{"formula": "LiSrSeI", "sg": "R-3m", "xc": "r2SCAN+rVV10", "cell volume (hexagonal axes, 24 atoms) [Å³]": 737.0}
{"formula": "UNa3I2Cl6", "sg": "C2/m", "xc": "r2SCAN+U", "cell volume (24 atoms) [Å³]": 771.8}
{"formula": "KSrMnO4", "sg": "P212121", "xc": "r2SCAN+U", "cell volume (Z = 4) [Å³]": 422.8, "volume per atom [Å³]": 15.10}
{"formula": "Eu3SiO", "sg": "Pm-3m", "xc": "r²SCAN", "cell volume [Å³]": 117.0, "number of formula units Z": 1, "volume per atom [Å³]": 23.39}